First-principles data

| crystal | symmetry | system | method | remark | theoretical VBM–CBM gap [eV] |
|---|---|---|---|---|---|
| Ba2BiAt | R-3m, #166 | - | HSE06 | - | 1.44 |
| Hf3S4Te2 | C2/m, #12 | - | EV93 | - | 0.00 |
| BaZn2AgGe | I4mm, #107 | - | BLYP | - | 0.00 |
| KAlSn2F8 | P-1, #2 | - | r2SCAN | - | 4.32 |
| CsPdHBr6 | P-1, #2 | - | r2SCAN+rVV10 | - | 0.69 |
| Zr6Tl2H | Fm-3m, #225 | - | r2SCAN | - | 0.00 |
| o-lithium manganese dioxide | - | - | HSE06 | - | 3.31 |
| Zr2Se | Pnnm, #58 | - | HSE06 | - | 0.00 |
| GaAl3As2PSb | Pm, #6 | (001) biaxial strain, ε = +0.5% | r2SCAN+D3(BJ) | - | 0.57 |
| TaMnCoAl | F-43m, #216 | (110) biaxial strain, ε = +1.6% | GAM | - | 0.00 |
| NiTeO4 | P-421m | - | r2SCAN+U | - | 0.96 |
| Heusler NbCo2Al | Fm-3m, #225 | +3% [001]/[110] shear strain | r2SCAN+rVV10 | - | 0.00 |
| LiBGeO4 | I-4, #82 | +1% biaxial strain in (110), no Poisson relaxation | HSE06@PBE | - | 6.58 |
| ScSbS3 | P21/m, #11 | - | HSE06 | - | 1.33 |
| Sc2S2Se | Immm | -1% uniaxial strain along [001] | HSE06 | - | 2.14 |
| Cu2MgIn2S5 | Cm, #8 | - | r2SCAN | - | 0.42 |
| Li2CN2 (dilithium cyanamide) | I4/mmm, #139 | - | GW (G0W0 from r2SCAN) | - | 6.38 |
| Ga5As5H5IBr4 | Cm, #8 | start: r²SCAN | GW (G0W0 from r2SCAN) | - | 2.20 |
| Sr3MnN3 | P63/m, #176 | - | MS-PBEl | - | 0.00 |
| Ag2CdSnSe3Te | Cm, #8 | - | B1WC | doubtful: the gap is so narrow that the bands may be crossed or inverted | 0.14 |
| Ca2Ni3O8 | C2/m | - | r2SCAN+rVV10 | - | 1.03 |
| Ag2PdF6 | P-31m | - | HSE06 | - | 2.27 |
| W0.238Mo0.762S2 | P63/mmc, #194 | random solid solution | HSE06 | - | 1.48 |
| BaCaHgBi2 | Cmc21, #36 | (010) surface, film thickness 9.3 Å | HSE06 | - | 0.39 |